Simulation summary

According to DFT (PBE), MgHgS2 (space group P-4m2) has a unit cell volume of 99.47 Å³ and a number of atoms in the cell of 4.
According to DFT (PBE), Ti2Fe3Al2 (space group P6/mmm) has a volume of the conventional unit cell of 95.41 Å³, a number of atoms in the cell of 7 and a volume per atom of 13.63 Å³.
At the DFT-LDA level, W2V2CN3 (space group Cmmm) shows a unit cell volume of 148.4 Å³ and a number of formula units Z of 2.
According to DFT (PBEsol), HfTiMn2Cu8Ga4 (space group I4/mmm) has a conventional cell volume of 421.9 Å³ and a number of formula units Z of 2.
According to DFT (PBEsol), WMo3N4 (space group P-6m2) has a unit cell volume of 78.91 Å³ and a number of formula units Z of 1.
At the r2SCAN meta-GGA level, rock-salt yttrium monocarbide shows a volume of the unit cell of 131.6 Å³, a number of formula units Z of 4 and a volume per atom of 16.45 Å³.
According to r2SCAN+rVV10, Rb4MgP2 (space group R-3m) has a unit cell volume (hexagonal axes, Z = 3) of 845.9 Å³ and a volume per atom of 40.28 Å³.
At the PET-OMat-S (machine-learned potential) level, Ti2Ta2Ru (space group I4/mmm) shows a unit cell volume of 165.0 Å³, a number of formula units Z of 2 and a volume per atom of 16.50 Å³.
At the DFT (PBEsol) level, Hg5S2Se2Te (space group R3m) shows a unit cell volume (hexagonal axes, 30 atoms) of 854.4 Å³.
At the DFT (PBEsol) level, ZnTlAlS3Te (space group P1) shows a volume of the conventional unit cell (7 atoms) of 172.5 Å³.
According to r2SCAN meta-GGA, K2UReO6 (space group Fm-3m) has a volume of the conventional unit cell of 557.2 Å³, a number of atoms in the cell of 40 and a volume per atom of 13.93 Å³.
At the MACE-MPA-0 (machine-learned potential) level, CaYPS (space group R3m) shows a cell volume (hexagonal axes, Z = 3) of 282.0 Å³ and a volume per atom of 23.50 Å³.
At the r2SCAN+rVV10 level, La3ZrSb5 (space group P6_3/mcm) shows a volume of the conventional unit cell (18 atoms) of 512.3 Å³.
According to DFT (PBEsol), Nb5Mo4Cu (space group P4/mmm) has a volume of the unit cell of 159.9 Å³ and a number of atoms in the cell of 10.
According to DFT (PBEsol), Hg2ZnSb2 (space group P3m1) has a unit cell volume (Z = 1) of 125.5 Å³.
According to HSE06 hybrid DFT, Cr2SiO4 (space group Fddd) has a conventional cell volume (Z = 8) of 623.8 Å³.
At the r2SCAN+rVV10 level, Sc4O (space group Cmce) shows a unit cell volume (20 atoms) of 384.0 Å³.
At the HSE06+D3 level, KInS2 (space group I4/mcm) shows a unit-cell volume of 381.1 Å³ and a number of formula units Z of 4.
At the r2SCAN+U level, cupric phosphate (space group P-1) shows a cell volume V of 140.9 Å³, a number of atoms in the cell of 13 and a volume per atom of 10.84 Å³.
According to DFT (PBEsol), LaZn5 (space group P6/mmm) has a unit cell volume (6 atoms) of 104.5 Å³.
At the MACE-MPA-0 (machine-learned potential) level, La2Pd6Ga (space group C2/m) shows a volume of the conventional unit cell (Z = 2) of 351.5 Å³.
According to SevenNet-l3i5 (machine-learned potential), Ag2BaSrSb2 (space group P-4m2) has a cell volume of 205.1 Å³ and a number of formula units Z of 1.
According to r2SCAN meta-GGA, Mo2O3N (space group P2_1) has a cell volume of 132.6 Å³ and a number of atoms in the cell of 12.
According to DFT (PBEsol), HgZnSSe (space group P3m1) has a conventional cell volume of 191.4 Å³ and a number of formula units Z of 2.